Computed values

Boltzmann equation in the hybrid HSE06 gives LuInO3 (P63cm) a proportion of lattice thermal conductivity due to interband phonon tunnelling at 300 K (Boltzmann transport, HSE06) of 6.00 %, a lattice thermal conductivity anisotropy ratio κ_max/κ_min at 300 K (BTE, HSE06) of 1.15, a phonon thermal conductivity κph at 300 K in the direction of poorest heat conduction, calculated with HSE06 of 8.39 W/(m·K), a mode-averaged relative phonon linewidth ⟨Γ/ω⟩ (HSE06 + BTE, 300 K) of 2.20 % and an orientationally averaged κph at T = 300 K from the BTE with HSE06 force constants of 8.80 W/(m·K).
Boltzmann equation in the hybrid HSE06 gives rhombohedral Al4 B6 O15 (R3, rhombohedral) a proportion of lattice thermal conductivity due to interband phonon tunnelling at 300 K (Boltzmann transport, HSE06) of 3.12 %, a lattice thermal conductivity anisotropy ratio κ_max/κ_min at 300 K (BTE, HSE06) of 2.19, a lattice thermal conductivity along the least conductive direction at 300 K (BTE, HSE06) of 10.11 W/(m·K), a mean phonon Γ/ω (HSE06, 300 K) of 0.8 % and an orientationally averaged κph at T = 300 K from the BTE with HSE06 force constants of 14.12 W/(m·K).
Boltzmann equation in the hybrid HSE06 gives orthorhombic La2 O4 Zn1 (Pnma, orthorhombic) a proportion of lattice thermal conductivity due to interband phonon tunnelling at 300 K (Boltzmann transport, HSE06) of 12.00 %, a lattice thermal conductivity anisotropy ratio κ_max/κ_min at 300 K (BTE, HSE06) of 1.65, a lattice thermal conductivity along the least conductive direction at 300 K (BTE, HSE06) of 2.62 W/(m·K), a mode-averaged relative phonon linewidth ⟨Γ/ω⟩ (HSE06 + BTE, 300 K) of 3.80 %, an orientationally averaged κph at T = 300 K from the BTE with HSE06 force constants of 3.51 W/(m·K) and a κl,avg (HSE06, T = 300 K, grain size 20 nm) of 1.54 W/(m·K).
Boltzmann equation in the hybrid HSE06 gives rhombohedral Al1 As1 S1 Zn1 (R3m, rhombohedral) a proportion of lattice thermal conductivity due to interband phonon tunnelling at 300 K (Boltzmann transport, HSE06) of 0.50 %, a lattice thermal conductivity anisotropy ratio κ_max/κ_min at 300 K (BTE, HSE06) of 1.01, a lattice thermal conductivity along the least conductive direction at 300 K (BTE, HSE06) of 17.84 W/(m·K), a mode-averaged relative phonon linewidth ⟨Γ/ω⟩ (HSE06 + BTE, 300 K) of 0.99 %, an orientationally averaged κph at T = 300 K from the BTE with HSE06 force constants of 17.90 W/(m·K) and a κl,avg (HSE06, T = 300 K, grain size 20 nm) of 3.835 W/(m·K).
Boltzmann equation in the hybrid HSE06 predicts that hexagonal Ga1 N5 Sr6 (P63/mcm, hexagonal) has a proportion of lattice thermal conductivity due to interband phonon tunnelling at 300 K (Boltzmann transport, HSE06) of 10.04 %, a κL,max/κL,min (HSE06, 300 K) of 1.44, a phonon thermal conductivity κph at 300 K in the direction of poorest heat conduction, calculated with HSE06 of 2.95 W/(m·K), a mean phonon Γ/ω (HSE06, 300 K) of 3.1 % and an orientationally averaged κph at T = 300 K from the BTE with HSE06 force constants of 3.37 W/(m·K).
Boltzmann equation in the hybrid HSE06 gives monoclinic Cd1 Cu2 S1 Se3 Si1 (Cm, monoclinic) a proportion of lattice thermal conductivity due to interband phonon tunnelling at 300 K (Boltzmann transport, HSE06) of 3.28 %, a lattice thermal conductivity anisotropy ratio κ_max/κ_min at 300 K (BTE, HSE06) of 1.16, a phonon thermal conductivity κph at 300 K in the direction of poorest heat conduction, calculated with HSE06 of 2.96 W/(m·K), a mode-averaged relative phonon linewidth ⟨Γ/ω⟩ (HSE06 + BTE, 300 K) of 3.50 % and an orientationally averaged κph at T = 300 K from the BTE with HSE06 force constants of 3.26 W/(m·K).